1. BiMo$_2$S$_2$ (space group P2$_1$/m, No. 11): r2SCAN DOS at E$_F$ with SOC 0.40 per eV per atom
2. Ag$_6$AuSn (space group P$\bar{6}$m2, No. 187): r2SCAN DOS at E$_F$ with SOC 0.26 per eV per atom
3. MgHf$_3$Zr$_2$N$_6$ (space group C2/m, No. 12): r2SCAN DOS at E$_F$ with SOC 0.18 per eV per atom, cohesive energy E$_c$ including the spin-orbit interaction 6.82 eV/atom
4. U3Np2P2 (space group C2/m): r2SCAN DOS at E$_F$ with SOC 1.41 per eV per atom
5. WO$_2$I$_2$ (space group P4/mmm, No. 123): r2SCAN+rVV10 DOS at E$_F$ with SOC 0.20 per eV per atom
6. BaCaZn2Sn2 (space group P-3m1): r2SCAN DOS at E$_F$ with SOC 0.10 per eV per atom
7. Tl2PaTe3O12 (space group R-3m): r2SCAN DOS at E$_F$ with SOC 0.09 per eV per atom
8. Ca2MgPd4Sb3 (space group P-4m2): r2SCAN DOS at E$_F$ with SOC 0.42 per eV per atom